At the r²SCAN level, oP10-iron tetraboride (010) (film 5.3 angstroms in thickness) shows a density of states within about 0.2 eV of the Fermi level of 0.330 states/eV per atom, a spin polarisation near the Fermi level of -20.37 % and a largest spin moment on one atom of 1.259 μB.
According to TASK, TiPd2 [I4/mmm] (+3% uniaxial strain along [100], other dimensions held) has a density of states within about 0.2 eV of the Fermi level of 0.578 states/eV per atom and a mean Fermi velocity of 3.641 10⁵ m/s.
At the GGA-PBEsol level, orthorhombic Ta₄VPd [Amm2, orthorhombic] (uniaxial strain ε = +2% along [100]) shows a density of states within about 0.2 eV of the Fermi level of 0.940 states/eV per atom, an energy relative to the unstrained cell of 2.935 meV/atom and a uniaxial stress, positive in tension of 2.891 GPa.
At the r²SCAN level, orthorhombic Tl₂In₂SbTe₃ [Imm2, orthorhombic] shows a density of states within about 0.2 eV of the Fermi level of 0.341 states/eV per atom.
According to r²SCAN, CdRuGa [Cmcm] has a density of states within about 0.2 eV of the Fermi level of 0.351 states/eV per atom.
At the GGA-PBEsol level, tetragonal AgCu₅P [P4/mmm, tetragonal] (+2.4% equibiaxial strain in (100), other strain components zero) shows a density of states within about 0.2 eV of the Fermi level of 0.354 states/eV per atom, an energy relative to the unstrained cell of 13.04 meV/atom and a mean in-plane stress, positive in tension of 6.469 GPa.
At the GGA-PBEsol level, the (110) surface of Hf4Pd [I4/mmm] (9.0 Å film) shows a density of states within about 0.2 eV of the Fermi level of 1.123 states/eV per atom.
According to HISS, cubic YTiAl₄ [F4̄3m, cubic] (using the YScAl₄ cell parameters) has a density of states within about 0.2 eV of the Fermi level of 0.356 states/eV per atom.
At the optB86b-vdW level, Cu2HgPbS4 [I-42m] (+2% biaxial strain in the (001) plane) shows a density of states within about 0.2 eV of the Fermi level of 0.331 states/eV per atom, an energy relative to the unstrained cell of 2.544 meV/atom and a mean in-plane stress, positive in tension of 0.947 GPa.
At the r²SCAN level, tetragonal Ir₅CoAl₄ [P4/mmm, tetragonal] (remark: doubtful: the cell isn't fully relaxed) shows a density of states within about 0.2 eV of the Fermi level of 0.441 states/eV per atom, a spin polarisation near the Fermi level of -58.74 % and a largest spin moment on one atom of 2.211 μB.
According to r²SCAN, hexagonal Sr₂In [P6̄2m, hexagonal] (remark: doubtful) has a density of states within about 0.2 eV of the Fermi level of 0.789 states/eV per atom.
At the r²SCAN level, Ta3Sn [Pm-3n] (+2% biaxial strain in the (110) plane) shows a density of states within about 0.2 eV of the Fermi level of 0.943 states/eV per atom, an energy relative to the unstrained cell of 7.800 meV/atom and a mean in-plane stress, positive in tension of 3.823 GPa.
According to GGA-PBEsol, monoclinic Ir₅NiGe₄ [Pm, monoclinic] (using the Co₅NiGe₄ cell parameters) has a density of states within about 0.2 eV of the Fermi level of 0.619 states/eV per atom.
According to TASK, hexagonal TiMo₂Ru₃ [P6̄m2, hexagonal] has a density of states within about 0.2 eV of the Fermi level of 1.091 states/eV per atom.
According to GGA-PBEsol, RhNi3Al4 [Im-3m] has a density of states within about 0.2 eV of the Fermi level of 0.543 states/eV per atom.
According to v2-sregTM, Ni3Sn [Fm-3m] (at 4 GPa) has a density of states within about 0.2 eV of the Fermi level of 0.682 states/eV per atom and a mean Fermi velocity of 4.767 10⁵ m/s.
According to HSE, MoRu [Pm-3m] (on the lattice of VRu) has a density of states within about 0.2 eV of the Fermi level of 1.167 states/eV per atom and a mean Fermi velocity of 6.601 10⁵ m/s.
According to GGA-PBEsol, cubic HfGaIr₂ [Fm3̄m, cubic] has a density of states within about 0.2 eV of the Fermi level of 1.022 states/eV per atom and a mean Fermi velocity of 2.624 10⁵ m/s.
According to PBEsol+SOC, cubic RuH₃ [Pm3̄m, cubic] has a density of states within about 0.2 eV of the Fermi level of 0.344 states/eV per atom.
According to LDA, a (110) film of MgNbCo2 (about 11 Å thick, with In for the outermost Mg) has a density of states within about 0.2 eV of the Fermi level of 0.846 states/eV per atom and a largest spin moment on one atom of 0.000 μB.
At the GGA-PBEsol level, monoclinic Sn₂NbTe₄ [C2/m, monoclinic] (using the Ti₂NbTe₄ cell parameters) shows a density of states within about 0.2 eV of the Fermi level of 0.662 states/eV per atom.
According to r²SCAN+rVV10, trigonal WSn₂S₂Se₄ [P3m1, trigonal] (pressurized to 3 GPa) has a density of states within about 0.2 eV of the Fermi level of 0.176 states/eV per atom.
According to GGA-PBEsol, cubic mercurous iodide [F4̄3m, cubic] (pressurized to 0.5 GPa) has a density of states within about 0.2 eV of the Fermi level of 0.785 states/eV per atom and a mean Fermi velocity of 3.759 10⁵ m/s.
At the AM05 level, Ti8In [I4/mmm] shows a density of states within about 0.2 eV of the Fermi level of 1.268 states/eV per atom.
According to r²SCAN, tetragonal MgAl₃ [I4/mmm, tetragonal] (using the VAl₃ cell parameters) has a density of states within about 0.2 eV of the Fermi level of 0.327 states/eV per atom and a mean Fermi velocity of 13.25 10⁵ m/s.
At the GGA-PBEsol level, trigonal Ti₂CoPd₂Si₄ [P3̄m1, trigonal] shows a density of states within about 0.2 eV of the Fermi level of 0.593 states/eV per atom, a shear modulus (Hill average) of 20.08 GPa, a Young's modulus (Hill average) of 57.81 GPa, an elastic constant C11 of 235.4 GPa, an elastic constant C12 of 127.3 GPa and an elastic constant C13 of 119.2 GPa.
At the HSE level, W3Pb [Pm-3n] (+1.5% biaxial strain in the (111) plane) shows a density of states within about 0.2 eV of the Fermi level of 0.442 states/eV per atom.
At the LAK level, TiNbRh4Al2 [Pmm2] (remark: doubtful: the average over energy may be far from the value at the Fermi level itself, and can even change the other way) shows a density of states within about 0.2 eV of the Fermi level of 0.625 states/eV per atom.
At the LDA level, a (001) film of Cr2ZrS4 (about 11 Å thick (on the ordered crystal's own axes), with O for the outermost S) shows a density of states within about 0.2 eV of the Fermi level of 0.504 states/eV per atom, a spin polarisation near the Fermi level of 11.74 % and a largest spin moment on one atom of 2.512 μB.
At the r²SCAN+D3(BJ) level, trigonal NbTiMoS₆ [P3m1, trigonal] shows a density of states within about 0.2 eV of the Fermi level of 0.428 states/eV per atom.
According to HISS, orthorhombic Zr₄IrRhCo₂ [Amm2, orthorhombic] has a density of states within about 0.2 eV of the Fermi level of 0.302 states/eV per atom.
At the r²SCAN level, MoNb3C2N2 [P4/mmm] shows a density of states within about 0.2 eV of the Fermi level of 0.427 states/eV per atom.